Computed values

crystal; space group; theory; result
Au-In-Sn compound AuIn6Sn2; P-62m; DFT-r2SCAN; "CIE L* 93; a* (CIELAB colour) -1; b* 0.00; CIELAB chroma C* 1"
Y2Zn7Al; P-4m2; DFT-r2SCAN; "CIE L* 75; a* (CIELAB colour) 0.00; b* 3; CIELAB chroma C* 3"
gadolinium gallium germanide Gd2GaGe; Amm2; DFT-r2SCAN; "CIE L* 73; a* (CIELAB colour) 0.00; b* 0.00; CIELAB chroma C* 0.00"
calcium nickel silicide Ca3Ni4Si2; C2/m; DFT-r2SCAN; "CIE L* 77; a* (CIELAB colour) 3; b* 2; CIELAB chroma C* 4"
La-Ru-Sn compound LaRuSn2; Cmcm; DFT-r2SCAN; "CIE L* 76; a* (CIELAB colour) -1; b* 3; CIELAB chroma C* 3"
Ni-Rh-Al compound Ni3RhAl4; P4/mmm; DFT-r2SCAN; "CIE L* 69; a* (CIELAB colour) 4; CIELAB chroma C* 4"
SnY4Sb2Se; P2/m; r2SCAN+rVV10; "CIE L* 67; a* (CIELAB colour) 0.00; b* 1; CIELAB chroma C* 1"
Mg2Pt3Si5; Cmc21; DFT-r2SCAN; "CIE L* 75; a* (CIELAB colour) 1; b* 1; CIELAB chroma C* 2"
dinickel germanide (Ni2Ge); P4/nmm; DFT-r2SCAN; "CIE L* 81; a* (CIELAB colour) -3; b* 10; CIELAB chroma C* 10"
Ni2Nb2GeSi; Pmc21; DFT-r2SCAN; "CIE L* 77; a* (CIELAB colour) -1; b* 2; CIELAB chroma C* 2"
V-Cr compound V5Cr; Cmmm; DFT-r2SCAN; "CIE L* 79; a* (CIELAB colour) -2; b* 3; CIELAB chroma C* 3"
Mg-Ag-Al compound MgAg12Al3; P4/mmm; DFT-r2SCAN; "CIE L* 90; a* (CIELAB colour) -4; b* 16; CIELAB chroma C* 17"
V-Rh-Pd compound V2RhPd2; I4/mmm; DFT-r2SCAN; "CIE L* 84; a* (CIELAB colour) 2; b* 0.00; CIELAB chroma C* 2"
Zn-Ga-Al compound ZnGa2Al; P4/mmm; DFT-r2SCAN; "CIE L* 97; a* (CIELAB colour) -1; b* 0.00; CIELAB chroma C* 1"
Rh2WO6; P42/mnm; DFT-r2SCAN; "CIE L* 70; a* (CIELAB colour) -5; b* 5; CIELAB chroma C* 7"
Zr4BS3; Cmmm; DFT-r2SCAN; "CIE L* 75; a* (CIELAB colour) 1; b* 14; CIELAB chroma C* 14"